Computed values

SrZn3Sn2 (C2/m); DFT-r2SCAN; interband ε2 at 3 eV 19; interband ε2 at 5 eV 4.8